DFT results

## B2 AuMg, -2.4% uniaxial strain along [001]
EAM (force field) results
lowest optical phonon at the zone centre (negative if imaginary): 246.0 cm⁻¹